Calculated properties

C10H10FeN4O10 in P-1 was studied in r²SCAN+rVV10 shifted to the HSE06 gap, where its static refractive index n(0) equals 1.68, its high-frequency relative permittivity equals 2.82, its index of refraction at 589 nm equals 1.71, its long-wavelength birefringence equals 0.390, its Δn at 589 nm equals 0.423 and its direct absorption edge (α = 1 μm⁻¹) equals 2.49 eV.

Within r²SCAN+rVV10 shifted to the HSE06 gap, K2Pr4O2Cl9 in P21/m is found to have a static refractive index n(0) of 2.00, a high-frequency relative permittivity of 3.99, an index of refraction at 589 nm of 2.08, a long-wavelength birefringence of 0.186, a Δn at 589 nm of 0.734 and a direct absorption edge (α = 1 μm⁻¹) of 1.15 eV.

Within r²SCAN shifted to the HSE06 gap, Tl₃TeO₃F₃ in R3m, no. 160 is found to have a static refractive index n(0) of 1.94, a high-frequency relative permittivity of 3.77, an index of refraction at 589 nm of 2.00, a long-wavelength birefringence of 0.032, a Δn at 589 nm of 0.033 and an Abbe number Vd of 20.

Ag2P7 in C2/m was studied in r²SCAN shifted to the HSE06 gap, where its static refractive index n(0) equals 3.24, its high-frequency relative permittivity equals 10.5, its index of refraction at 589 nm equals 4.06, its long-wavelength birefringence equals 0.026, its Δn at 589 nm equals 0.070 and its direct absorption edge (α = 1 μm⁻¹) equals 1.87 eV.

Ga₂MgTe₂Se₂ in P1, no. 1 was studied in r²SCAN+rVV10 shifted to the HSE06 gap, where its static refractive index n(0) equals 2.64, its high-frequency relative permittivity equals 6.98, its index of refraction at 589 nm equals 2.92, its long-wavelength birefringence equals 0.066, its Δn at 589 nm equals 0.131 and its direct absorption edge (α = 1 μm⁻¹) equals 2.60 eV.

VCs₂I₂Cl₄ in Immm, no. 71 was studied in r²SCAN+U+rVV10 shifted to the HSE06 gap, where its static refractive index n(0) equals 2.14, its high-frequency relative permittivity equals 4.58, its index of refraction at 589 nm equals 1.64, its long-wavelength birefringence equals 0.226, its Δn at 589 nm equals 0.242 and its direct absorption edge (α = 1 μm⁻¹) equals 1.54 eV.

NaLuZn2F8 in I422 was studied in r²SCAN shifted to the HSE06 gap, where its static refractive index n(0) equals 1.50, its high-frequency relative permittivity equals 2.24, its index of refraction at 589 nm equals 1.51, its long-wavelength birefringence equals 0.010, its Δn at 589 nm equals 0.010 and its Abbe number Vd equals 94.

Within r²SCAN shifted to the HSE06 gap, Np₂YNa₃S₆ in C2/m, no. 12 is found to have a static refractive index n(0) of 2.42, a high-frequency relative permittivity of 5.87, an index of refraction at 589 nm of 2.78, a long-wavelength birefringence of 0.396, a Δn at 589 nm of 0.731 and a direct absorption edge (α = 1 μm⁻¹) of 1.77 eV.